Calculated properties

PbCaSn2O6 (P4/mmm) | GGA-PBE | cell volume (Z = 1): 137.2 Å³ | volume per atom: 13.72 Å³
Na2Al2Te3S (C2) | r2SCAN+rVV10 | unit-cell volume (16 atoms): 475.2 Å³ | volume per atom: 29.70 Å³
rock-salt AgBr (Fm-3m) | SCAN | cell volume V (Z = 4): 193.0 Å³
MnFe11Pt4Pd2Ni2 (I4mm) | r²SCAN | conventional cell volume (Z = 2): 524.7 Å³
Pd6Ge2P (P-6) | r²SCAN | unit-cell volume: 133.4 Å³ | number of formula units Z: 1
Sr2Ga7Sn (P-4m2) | r²SCAN | volume of the conventional unit cell: 222.9 Å³ | number of formula units Z: 1
rhombohedral Fe2S3O12 | GGA-PBEsol | unit-cell volume (hexagonal axes, 102 atoms): 1330 Å³
HfGe2TaO8 (C222) | GGA-PBE | cell volume V: 310.8 Å³ | number of atoms in the cell: 24
Li2BeSnSe4 (I-4) | r²SCAN | volume of the conventional unit cell (16 atoms): 368.6 Å³ | volume per atom: 23.04 Å³
KNaSrCaCl6 (R3) | HSE | cell volume V (hexagonal axes): 906.7 Å³ | number of atoms in the cell: 30 | volume per atom: 30.22 Å³
Hf2Cd (I4/mmm) | MACE-MPA-0 (machine-learned potential) | unit cell volume (6 atoms): 132.8 Å³
TiO(SO4) (P4/n) | r2SCAN+U+rVV10 | volume of the conventional unit cell: 154.3 Å³ | number of formula units Z: 2 | volume per atom: 11.02 Å³
Ti2GaAl (Pmmm) | GGA-PBEsol | cell volume (4 atoms): 61.63 Å³
SrCuIn5 (Cmmm) | r²SCAN | unit cell volume: 2145 Å³ | number of formula units Z: 12
Zr9Ta4Pt (P63/mmc) | r²SCAN | conventional cell volume: 609.0 Å³ | number of formula units Z: 2 | volume per atom: 21.75 Å³
Nb6Re7 (R-3m) | HSE | cell volume (hexagonal axes, Z = 3): 645.7 Å³ | volume per atom: 16.56 Å³
cubic strontium titanium oxide | GGA-PBE | unit cell volume (Z = 1): 61.33 Å³
NaLiTaNbO6 (R3) | MACE-MPA-0+D3(BJ) (machine-learned potential) | volume of the conventional unit cell (hexagonal axes): 344.7 Å³ | number of formula units Z: 3
TlInO2 (R-3m) | PET-OMAD-S (machine-learned potential) | unit cell volume (hexagonal axes, 12 atoms): 183.4 Å³
potassium ruthenate (K2RuO4) (Pnma) | r²SCAN | unit cell volume: 501.5 Å³ | number of formula units Z: 4
CaCdC2O6 (R-3) | GGA-PBEsol | unit-cell volume (hexagonal axes): 353.3 Å³ | number of formula units Z: 3
CsBiP2Se6 (P21) | r2SCAN+rVV10 | cell volume V: 588.8 Å³ | number of atoms in the cell: 20 | volume per atom: 29.44 Å³
SnPtS4 (C2/m) | rev-vdW-DF2 | unit cell volume: 253.0 Å³ | number of atoms in the cell: 12 | volume per atom: 21.08 Å³
Ra3CdNb2O9 (P-3m1) | r²SCAN | unit-cell volume (15 atoms): 225.9 Å³ | volume per atom: 15.06 Å³
ScIr6P4 (P-6) | r²SCAN | unit cell volume (11 atoms): 159.8 Å³
Ti4V2O9 (P-3c1) | HSE | conventional cell volume: 309.6 Å³ | number of formula units Z: 2
HfTaSi (Ima2) | MACE-MPA-0 (machine-learned potential) | cell volume V (12 atoms): 208.4 Å³
GdYbRh2B2N2 (P4mm) | r²SCAN | volume of the unit cell: 102.2 Å³ | number of atoms in the cell: 8
Au4Ga3RhO8 (P63/mmc) | r²SCAN | unit cell volume: 390.1 Å³ | number of atoms in the cell: 32 | volume per atom: 12.19 Å³
KBe2BO3F2 (R32) | GGA-PBEsol | volume of the unit cell (hexagonal axes, Z = 3): 319.9 Å³
LaTlSeTe (R3m) | r²SCAN | cell volume (hexagonal axes): 423.6 Å³ | number of formula units Z: 3 | volume per atom: 35.30 Å³
Li2Mg5Ti3O5N3F2 (P4/mmm) | r2SCAN+rVV10 | volume of the unit cell: 182.6 Å³ | number of atoms in the cell: 20